Simulation summary

Task: estimate the r2SCAN+rVV10 result for α-SeO₂(100) covered by bcc Ta(110) (remark: this method failed a lab check: work of separation).
Answer: work of interfacial separation 6.58 J/m²

Q: What does r2SCAN+rVV10 give for cubic Si(100) covered by trigonal Nd₂O₂Se(011̄1), fit 4?
A: The work of interfacial separation is 1.12 J/m², the closest atomic contact across the interface is 1.72 angstrom and the interface dipole is -1.51 eV.

Q: What does r2SCAN+rVV10 give for Ru(0001)/GeO₂(100) (rutile type) (remark: this method failed a lab check: a work of adhesion's change between two substrates)?
A: The work of separation (WoS) is 1.62 J/m², the adhesion energy Wad (capped at twice the metal's surface energy) is 1.62 J/m² and the contact angle (CA) is 120 deg.

Q: What does r2SCAN+rVV10 give for cubic CdSe(110) covered by tetragonal AgInSe₂(110)?
A: The work of interfacial separation is 0.888 J/m², the closest atomic contact across the interface is 2.61 angstrom and the interface dipole is 0.109 eV.

Q: What does r2SCAN+rVV10 give for C2/m Nb2Se(100) on I-42d CuGaS2(101) (remark: this method failed a lab check: work of separation)?
A: The work of interfacial separation is 1.10 J/m².

Q: What does r2SCAN+rVV10 give for rhombohedral Y₆WO₁₂(011̄2) covered by B2 TiRe(100) (remark: this method failed a lab check: work of separation)?
A: The work of interfacial separation is 2.09 J/m².

Task: estimate the r2SCAN+rVV10 result for F-43m BP(110) on P213 RuSi(110).
Answer: work of interfacial separation 2.76 J/m², closest atomic contact across the interface 2.02 angstrom and interface dipole -0.0821 eV

Task: estimate the r2SCAN+rVV10 result for Pm-3m ZrRu(110) on Im-3m W(110).
Answer: work of interfacial separation 5.71 J/m², closest atomic contact across the interface 2.75 angstrom and contact potential across the interface -0.574 eV

Task: estimate the r2SCAN+rVV10 result for tetragonal Ta₂B(101) covered by tetragonal Ti₅Te₄(110).
Answer: work of interfacial separation 2.09 J/m², closest atomic contact across the interface 2.29 angstrom and contact potential across the interface 0.17 eV

Task: estimate the r2SCAN+rVV10 result for cubic GaP(111)A covered by trigonal MgBr₂(0001), fit 2.
Answer: work of interfacial separation 0.270 J/m², closest atomic contact across the interface 3.25 angstrom and interface dipole -0.522 eV

Task: estimate the r2SCAN+rVV10 result for c-BN(100) covered by rock-salt ThP(100) (remark: this method failed a lab check: work of separation).
Answer: work of interfacial separation 2.63 J/m²

Q: What does r2SCAN+rVV10 give for I41/amd ThSiO4(100) on R3m Sb2TeSe2(0001)?
A: The work of interfacial separation is 0.381 J/m², the closest atomic contact across the interface is 3.06 angstrom and the interface dipole is 0.501 eV.